Simulation summary

O4 Si1 Sn1 (I41md, tetragonal) by PBEsol -> unit cell volume 240.9 Å³, number of formula units Z 4
ordered Ga1.5Al0.5O3 (Pna21, orthorhombic) by r2SCAN+rVV10 -> unit cell volume 391.2 Å³, number of atoms in the cell 40
Ag2 Pd5 (C2/c, monoclinic) by EAM (force field) -> unit cell volume (28 atoms) 429.5 Å³
Hf1 Si1 W1 (Fmmm, orthorhombic) by vdW-DF3-opt2 -> unit cell volume 384.5 Å³, number of atoms in the cell 24, volume per atom 16.02 Å³
YAg3OBr4 (P4/nmm) by r2SCAN -> unit cell volume 414.9 Å³, number of formula units Z 2
Nb8 O24 Sn1 Sr3 (P1, triclinic) by r2SCAN -> unit cell volume 478.1 Å³, number of atoms in the cell 36
La1 Rb1 S6 Sn2 (P4/mmm, tetragonal) by SevenNet-l3i5 (machine-learned potential) -> unit cell volume (Z = 1) 255.3 Å³, volume per atom 25.53 Å³
B2 MoW (Pm-3m) by SevenNet-0 (machine-learned potential) -> unit cell volume 32.13 Å³, number of formula units Z 1, volume per atom 16.07 Å³
B1 sodium hydride by vdW-DF3-opt2 -> unit cell volume 109.8 Å³, number of formula units Z 4
Al10 Ta1 W1 (P312, trigonal) by r2SCAN -> unit cell volume 186.0 Å³, number of formula units Z 1
cubic calcium zirconium oxide by r2SCAN+D3 -> unit cell volume (Z = 1) 68.95 Å³
Ag1 Li7 O4 (P-43m, cubic) by PBEsol -> unit cell volume (12 atoms) 110.9 Å³, volume per atom 9.241 Å³
Ge1 Si7 Ti8 (P-1, triclinic) by r2SCAN -> unit cell volume 476.2 Å³, number of formula units Z 2
NbMn (R-3m) by PBE -> unit cell volume (hexagonal axes) 89.48 Å³, number of formula units Z 3
Al1 Cu2 Ga1 Se4 (I-4, tetragonal) by HSE06 -> unit cell volume 352.8 Å³, number of atoms in the cell 16, volume per atom 22.05 Å³
Al2 Nb1 O8 Ta1 (P2, monoclinic) by r2SCAN -> unit cell volume 120.5 Å³, number of formula units Z 1
Mg1 Pb1 Te4 Zn2 (P-4m2, tetragonal) by MACE-MPA-0 (machine-learned potential) -> unit cell volume 282.0 Å³, number of formula units Z 1
fluorite-type strontium fluoride by PBE -> unit cell volume 201.5 Å³, number of atoms in the cell 12, volume per atom 16.79 Å³
PdPt5CoAl2 (Fmm2) by EAM (force field) -> unit cell volume (Z = 4) 524.8 Å³, volume per atom 14.58 Å³
Cd2 Hg2 S5 Zn1 (R3m, rhombohedral) by r2SCAN+D3(BJ)-ATM+SOC -> unit cell volume (hexagonal axes) 720.7 Å³, number of formula units Z 3
Al2 In2 P3 Sb1 (Pmm2, orthorhombic) by HSE06 -> unit cell volume (8 atoms) 199.4 Å³
Nb1 O8 V3 (Cmmm, orthorhombic) by HSE06 -> unit cell volume (24 atoms) 247.4 Å³
zinc-blende ZnS by rSCAN -> unit cell volume 155.5 Å³, number of formula units Z 4
ZnInAsTe (R3m) by HSE06+D3 -> unit cell volume (hexagonal axes, Z = 3) 329.6 Å³